First-principles data

Crystal, Symmetry, System, Method, Electron effective mass [m_e], measured
O12 P4 Sb1, C2/c, -, r2SCAN, 16.00, -
Br6 Dy1 Fr2 Na1, Fm-3m, -, r2SCAN+rVV10, 1.60, -
Li2 Na2 O4 Pb1, C2/m, -, r2SCAN, 0.43, -
Li1 Pu1 Se2, R-3m, -, r2SCAN, 11.00, -
As6 Bi1 K3 Se12, P-3, -, PBEsol, 0.29, -
zincblende cadmium(II) sulfide, -, [110]–[001] shear strain: +0.75%, HSE06, 0.17, unstrained CdS (P63mc): electron mass 0.2 m_e (0 K)
C14H18MgO, C2/c, -, r2SCAN+rVV10, 2.50, -
NaMnSeS, Pmmn, -, r2SCAN, 0.92, -